monoclinic BiMg₄Sn₂ in P2₁/m
functional: r2SCAN meta-GGA
electrons per atom (filled shells, Bi 6p): 4.1
band centre from the Fermi level (filled shells, Bi 6p): -2.54 eV